First-principles data

With r2SCAN meta-GGA, we obtain for La6PdIn2 (P-62m) a local magnetic moment on In of -0.05 μB.
With r2SCAN meta-GGA, we obtain for Tb2O2S (P-3m1) (at 300 K) a median phonon mean free path for heat conduction of 62 nm, a median group velocity of heat-carrying phonons of 2.6 km s⁻¹ and a thermal-conductivity-weighted median phonon lifetime of 23 ps.
With r2SCAN+U, we obtain for Cl8Li5V (Cmmm, no. 65) an electric field gradient Vzz at V of -9.14 ×10²¹ V/m², a η of the EFG at V of 0.00, a magnitude of the V quadrupole coupling constant of 11.5 MHz and a highest pure quadrupole resonance frequency of vanadium of 2.46 MHz.
Calculations on La6Ru2PtCl3 (C2/m) with r2SCAN+rVV10 yield a platinum 5d occupation number per atom of 8.9, an occupied Pt 5d band center relative to the Fermi level of -3.78 eV, a chlorine 3p occupation number per atom of 5.4 and an occupied Cl 3p band center relative to the Fermi level of -6.12 eV.
With r2SCAN meta-GGA, we obtain for Ga3Ge2La2 (C2/m, no. 12) a resistivity–mean free path product along the worst axis of 35.7 ×10⁻¹⁶ Ω m².
Calculations on Ag2Pd14Te9 (I4/m) with r2SCAN meta-GGA yield a resistivity–mean free path product along the worst axis of 45.5 ×10⁻¹⁶ Ω m².
Calculations on Pm on Ca's site in Ca2VO4Cl (Pbcm) (site 4c at 0.12 0.25 0) with r2SCAN with HSE06 band edges (remark: further charges may be stable) yield a FWHM at room temperature of the luminescence from hole capture by a centre of charge 0 of 0.61 eV.
Calculations on the (011) face of double perovskite La2NaO6Ta with band alignment in G0W0 (on r2SCAN's bands) (remark: about 1.7 eV more on a face of like energy) yield a G0W0 ionization potential of the most stable surface of 5.67 eV and a depth of the G0W0 conduction band minimum below the vacuum level at the most stable surface of -0.92 eV.
With r2SCAN meta-GGA, we obtain for Ca3MgSn2 (Ibam, no. 72) a ΔE_hull of 74 meV/atom, an E_coh per atom of 3.05 eV per atom, a density of 3.46 g/cc and a ΔEf with SOC of -0.635 eV per atom.
Calculations on Y5Si3 (P63/mcm) with r2SCAN meta-GGA yield an Y 4d PDOS at EF (states/eV/Y atom) of 0.71 and a Si 3p PDOS at EF (states/eV/Si atom) of 0.075.
With r2SCAN+rVV10, we obtain for C10H20I2Si2 (P-1, no. 2) a silicon 3p occupation number per atom of 1.9, a carbon 2p occupation number per atom of 3.5, a hydrogen 1s occupation number per atom of 0.6, a band center ε_1s − E_VBM of occupied H states of -4.76 eV, an iodine 5p occupation number per atom of 5.0 and a band center ε_5p − E_VBM of occupied I states of -1.79 eV.
Calculations on CrO6Sr2Ti (C2/m, no. 12) with r2SCAN+U yield an elastic tensor component C11 of 325 GPa, an elastic tensor component C12 of 117 GPa, an elastic tensor component C13 of 109 GPa, an elastic tensor component C22 of 348 GPa, an elastic tensor component C23 of 107 GPa and an elastic tensor component C33 of 354 GPa.
Calculations on Al7Ni3 (Im-3m, no. 229) with r2SCAN meta-GGA yield an ε2^inter(0.5 eV) of 83, an ε2^inter(0.75 eV) of 45, an ε2^inter(1 eV) of 34, an ε2^inter(1.25 eV) of 21, an ε2^inter(1.5 eV) of 18 and an ε2^inter(2 eV) of 35.
Calculations on AlNbO4 (P2/c) with r2SCAN meta-GGA yield a vibrational frequency with the highest IR intensity of 514 cm-1, an IR intensity of the most intense mode of 1070 km/mol, a sum of infrared (IR) band intensities of 7947 km/mol and an ωLO,max of 875 cm-1.
Calculations on an O monovacancy (VO) in KNa2O9P3 (P-1, no. 2) (Wyckoff 2i, x = 0.26, y = 0.58, z = 0.87, growth conditions giving the defect its lowest formation energy) with r2SCAN with HSE06 band edges (remark: further charges may be stable; From another starting structure this defect rearranged the whole cell, so a lower form exists, its energies are upper limits, and its levels may be wrong) yield a defect formation energy of the +2 charge state for EF at the valence band edge of -2.67 eV, a defect formation energy of the +1 charge state for EF at the valence band edge of -1.04 eV and a defect formation energy of the 0 charge state for EF at the valence band edge of 0.93 eV.
Calculations on CaGa2GeO6 (C2/c, no. 15) with r2SCAN with spin–orbit coupling yield a SOC-induced valence-band spin splitting of 0.00 meV, a spin-splitting coefficient αVB of 0.00 eV Å, an energy separation of the spin-split conduction bands of 0.00 meV and a SOC-induced spin-splitting parameter α (conduction band) of 0.00 eV Å.
With r2SCAN meta-GGA, we obtain for Ca2OSc2Si2 (I4/mmm, no. 139) (300 K) a median speed of heat-carrying phonons along the highest-κ direction of 3.1 km s⁻¹ and a median phonon lifetime (heat-carrying modes, κ_max direction) of 9.1 ps.
With r2SCAN+rVV10, we obtain for Cu(111) on Si3N4(10−10) (α-silicon nitride structure) a separation between the metal and substrate slabs of 1.84 Å.
With r2SCAN meta-GGA, we obtain for BS3Tb (Pna21, no. 33) (600 K) a κph ∥ a of 1.2 W/m-K, a κph ∥ b of 0.97 W/m-K and a c-axis phonon thermal conductivity kph of 1.2 W/m-K.
With r2SCAN meta-GGA, we obtain for the (101) surface of beta-SnF2 (P212121) (ending in Sn over F, from the bulk band edges) a surface electron affinity of 2.23 eV.
With r2SCAN with HSE06 band edges, we obtain for antisite Sc on the Sr sublattice (ScSr) in F8Sc2Sr (C2/m, no. 12) (remark: further charges may be stable) a ZPL energy for hole capture by the 0 charge state of 6.73 eV.
With rev-vdW-DF2, we obtain for MoTe4W (Amm2, no. 38) an E_f of -0.14 eV per atom.
With PBEsol with spin–orbit coupling, we obtain for CaGe2Ir2 (I4/mmm, no. 139) an energy below which phonons contribute half of the electrical resistivity at 77 K of 12 meV.
With r2SCAN+rVV10, we obtain for Ba(OH)2·H2O (Pmc21) an atomic volume of 9.9 A^3/atom.